{"formula": "Y3Sn2Si", "sg": "C2/m, no. 12", "xc": "r²SCAN", "density [g/cm³]": 5.76, "energy above competing phases [meV/atom]": 32, "cohesive energy [eV/atom]": 4.76, "states at Fermi level [per eV per atom]": 0.50}
{"formula": "ReAlSi", "sg": "C2, no. 5", "xc": "r²SCAN+rVV10", "density [g/cm³]": 9.98, "energy above competing phases [meV/atom]": 39, "cohesive energy [eV/atom]": 6.00}
{"formula": "NaBeH3", "sg": "P212121, no. 19", "xc": "r²SCAN", "density [g/cm³]": 1.15, "energy above competing phases [meV/atom]": -20, "cohesive energy [eV/atom]": 2.64}
{"formula": "hexagonal trisodium bismuthide", "sg": "P63/mmc, no. 194", "xc": "r²SCAN", "density [g/cm³]": 3.76, "energy above competing phases [meV/atom]": -130, "cohesive energy [eV/atom]": 1.89, "experimental value": "density 3.7 g/cm³ (hexagonal, calculated density)"}
{"formula": "Ba6InN2", "sg": "P-6m2, no. 187", "xc": "r²SCAN", "density [g/cm³]": 4.38, "energy above competing phases [meV/atom]": 16, "cohesive energy [eV/atom]": 3.21, "states at Fermi level [per eV per atom]": 0.63}
{"formula": "UNi3B2", "sg": "P6/mmm, no. 191", "xc": "r²SCAN", "density [g/cm³]": 10.88, "cohesive energy [eV/atom]": 5.60, "states at Fermi level [per eV per atom]": 0.98}
{"formula": "Ba3Mn3O7", "sg": "C2/c", "xc": "r²SCAN", "density [g/cm³]": 6.03, "cohesive energy [eV/atom]": 5.23}
{"formula": "InU2Se6", "sg": "Immm, no. 71", "xc": "r²SCAN", "density [g/cm³]": 7.16, "cohesive energy [eV/atom]": 4.30, "states at Fermi level [per eV per atom]": 0.13}
{"formula": "CaPdZnP2", "sg": "I-4m2, no. 119", "xc": "r²SCAN", "density [g/cm³]": 5.32, "cohesive energy [eV/atom]": 3.60, "states at Fermi level [per eV per atom]": 0.408}
{"formula": "InOBr", "sg": "Pmmn", "xc": "optB86b-vdW", "density [g/cm³]": 5.39, "energy above competing phases [meV/atom]": 0}
{"formula": "ordered In0.5Ga0.5P", "sg": "P3m1, no. 156", "xc": "GGA-PBEsol", "density [g/cm³]": 4.510, "mean distance to the nearest neighbour [Å]": 2.406, "lattice constant a [Å]": 3.986, "lattice constant c [Å]": 6.595, "mean distance from the Ga site to its 4 nearest neighbours [Å]": 2.401}
{"formula": "bismuth trichloride (BiCl3)", "sg": "Pnma, no. 62", "xc": "GGA-PBE", "density [g/cm³]": 4.04, "energy above competing phases [meV/atom]": 53, "cohesive energy [eV/atom]": 2.69, "experimental value": "BiCl3 (Pna21): density 4.75 g/cm³ (printed as specific gravity), cohesive energy 951.2 kJ/mol, or 2.465 eV per atom (298.15 K, enthalpy of atomisation at 298 K)"}